First-principles data

Ti3Ni2Au3 (space group P-62m) / DFT-PBEsol / lowest zone-center optical phonon frequency (negative if imaginary): 73.80 cm^-1